{"compound": "Ti₃Ni₅", "space_group": "P4/mmm", "method": "r2SCAN meta-GGA", "heat of formation [eV/atom]": -0.40}
{"compound": "MgGa₂Te₄(101) surface", "space_group": "I4̄2m", "system": "5.4-Å-thick slab", "method": "r2SCAN meta-GGA", "E_surf [J/m²]": 0.34}
{"compound": "WNi₄Al", "space_group": "F4̄3m", "method": "r2SCAN meta-GGA", "remark": "doubtful", "heat of formation [eV/atom]": -0.07}
{"compound": "TeSe₅", "space_group": "C2", "method": "r2SCAN+rVV10", "V/N [A^3/atom]": 27.9}
{"compound": "vanadium(III) oxyfluoride", "space_group": "P2₁2₁2₁", "method": "r2SCAN+U", "ρ_calc [g cm⁻³]": 4.74, "energy relative to the most stable decomposition products [meV/atom]": 115, "experimental value": "VOF (rutile, P42/mnm): density 4.46 g/cm³ (directly observed density)"}
{"compound": "Cs₂Ni₃Te₄", "space_group": "Fmmm", "method": "r2SCAN+rVV10", "effective mass of electrons along the crystallographic a axis [m_e]": 0.57, "m_e* along c [m_e]": 1.3, "m_e* along b [m_e]": 1.3}
{"compound": "Y2Zn2Ge3", "space_group": "Cmcm", "method": "r2SCAN meta-GGA", "unscreened intraband plasma energy [eV]": 2.32, "minimum principal-axis bare plasma energy ħω_p,min [eV]": 2.05, "ħω of the lowest plasmon [eV]": 15.31, "percentage of solar radiation absorbed by an opaque slab [%]": 44, "T_lum (film thickness 10 nm) [%]": 22, "width of the hyperbolic frequency range [eV]": 0.00}
{"compound": "CdZnSnSe₄", "space_group": "I4̄", "system": "biaxially strained by +2% in the (001) plane, cell otherwise fixed", "method": "r2SCAN meta-GGA", "remark": "doubtful", "average high-frequency dielectric constant": 6.826, "polarization-averaged long-wavelength refractive index": 2.613}
{"compound": "K₃BS₃O₁₂", "space_group": "Ibca", "method": "HSE06 hybrid DFT", "calculated min. direct gap [eV]": 7.30, "calculated electronic band gap E_g with SOC included [eV]": 7.30}
{"compound": "Ga₅AlSb₆", "space_group": "R3", "method": "r2SCAN meta-GGA", "ρ_calc [g cm⁻³]": 5.291, "average nearest-neighbor distance [Å]": 2.654, "a-axis length [Å]": 7.494, "cell length c [Å]": 21.41, "average of the 4 shortest interatomic distances from the Ga site [Å]": 2.657}
{"compound": "rock-salt scandium phosphide", "space_group": "Fm3̄m", "system": "neutral Sc vacancy (V_Sc), supercell size: 32 atoms, chemical potential limit: P-rich", "method": "BEEF-vdW", "remark": "doubtful: it includes the strain energy of another functional's geometry", "E_form [eV]": 3.08}
{"compound": "defect chalcopyrite zinc indium telluride", "method": "r2SCAN meta-GGA", "atomisation energy per atom [eV/atom]": 2.69}